With vdW-DF, we obtain for tetragonal AgI (#129) a volume of the unit cell of 144.4 Å³ and a number of formula units Z of 2.